r2SCAN+D3(BJ) run on ilmenite-type magnesium metastannate finished: unit cell volume (hexagonal axes) = 335.1 Å³, number of atoms in the cell = 30
DFT (r2SCAN) run on cesium potassium thallium fluoride (Cs2KTlF6) (Fm-3m, #225) finished: unit-cell volume = 829.2 Å³, number of atoms in the cell = 40, volume per atom = 20.73 Å³
PBEsol+D3(BJ) run on LaBi2O4Cl (P4/mmm) finished: unit cell volume = 134.5 Å³, number of formula units Z = 1
DFT-PBEsol run on ilmenite-type ZnTiO3 (R-3) finished: unit cell volume (hexagonal axes, 30 atoms) = 306.6 Å³
HSEsol run on silver zirconium sulfide (Ag4ZrS4) (I-42m, #121) finished: unit cell volume (18 atoms) = 405.7 Å³
DFT-PBEsol run on Na1 S1 Se1 Y1 (R3m, #160) finished: unit cell volume (hexagonal axes) = 281.6 Å³, number of formula units Z = 3
r2SCAN+rVV10 run on B2 O10 Pb4 S1 (P2_1/c, #14) finished: unit cell volume (Z = 4) = 975.8 Å³
r2SCAN+rVV10 run on strontium metaniobate (SrNb2O6) (Pbcn, #60) finished: volume of the unit cell (36 atoms) = 477.4 Å³, volume per atom = 13.26 Å³